Task: estimate the DFT-PBEsol result for Ag3TiS4 [P-43m].
Answer: ΔHf -0.49 eV/atom

Q: What does rVV10 give for Mo2SSe3 [C2/m] (remark: doubtful: it includes the strain energy of another functional's geometry)?
A: The ΔHf is -0.66 eV/atom.

Q: What does DFT-PBEsol give for CsHgSiTe3 [P-1]?
A: The ΔHf is -0.42 eV/atom.

Q: What does r2SCAN+U give for CaMoO3 [Pnma]?
A: The ΔHf is -2.63 eV/atom.
Measurements on CaMoO3 (Pnma) find a formation enthalpy of -1238 kJ/mol.

Q: What does vdW-DF2 give for K3Li5S4 [P-43m]?
A: The ΔHf is -1.39 eV/atom.

Q: What does DFT-r2SCAN give for Nb7B2C6 [P-3m1]?
A: The ΔHf is -0.66 eV/atom.

Q: What does r2SCANh give for Y3CuO6 [P-1]?
A: The ΔHf is -3.08 eV/atom.

Task: estimate the PET-OMAD-S (machine-learned potential) result for A15 V3Sn [Pm-3n].
Answer: ΔHf -0.11 eV/atom
Experimentally, it has a formation enthalpy of -66.9 kJ/mol (cubic, 298 K).

Q: What does DFT-PBE give for SrZn2As2 [P-3m1]?
A: The ΔHf is -0.67 eV/atom.

Q: What does DFT (LDA) give for rock-salt CdS [Fm-3m]?
A: The ΔHf is -0.60 eV/atom.
Experiment gives CdS (α, wurtzite, P63mc) a formation enthalpy of -34.5 kcal/mol (298 K).

Task: estimate the PET-OMAD-S (machine-learned potential) result for BeZnSeTe [R3m].
Answer: ΔHf -0.53 eV/atom

Q: What does PET-OMAD-S (machine-learned potential) give for GaAlN2 [I-42d]?
A: The ΔHf is -1.04 eV/atom.

Q: What does DFT-r2SCAN give for Li3PdPt2 [P-3m1]?
A: The ΔHf is -0.56 eV/atom.

Q: What does r2SCAN+rVV10 give for CuGaSiSe4 [I-4]?
A: The ΔHf is -0.52 eV/atom.

Task: estimate the DFT-r2SCAN result for Ta3W3Ge2 [R32].
Answer: ΔHf -0.11 eV/atom

Task: estimate the DFT (LDA) result for In2SeS [P-6m2].
Answer: ΔHf -0.54 eV/atom

Task: estimate the rev-vdW-DF2 result for CsCl-type RhY.
Answer: ΔHf -0.86 eV/atom
When RhY (Pm-3m) is measured, the formation enthalpy is -0.789 eV/atom (298 K, high temperature calorimetry).

Task: estimate the DFT-r2SCAN result for NiPdF4 [P-421m].
Answer: ΔHf -1.82 eV/atom

Task: estimate the r2SCAN+U result for Li7Fe2O9 [P1].
Answer: ΔHf -1.71 eV/atom

Q: What does DFT (LDA) give for MgZnO2 [P3m1]?
A: The ΔHf is -2.32 eV/atom.

Q: What does r2SCAN+rVV10 give for Ge3As4 [P-43m]?
A: The ΔHf is -0.01 eV/atom.

Q: What does DFT (LDA) give for LiThCuP2 [P3m1]?
A: The ΔHf is -0.93 eV/atom.

Task: estimate the DFT-r2SCAN result for Na2TiO3 [C2/m].
Answer: ΔHf -2.66 eV/atom
In experiments on Na2TiO3 (A), the formation enthalpy is -1576.1 kJ/mol (298 K).

Q: What does PET-OMAD-S (machine-learned potential) give for a two-dimensional structure of GeBiSbSe4?
A: The ΔHf is -0.26 eV/atom.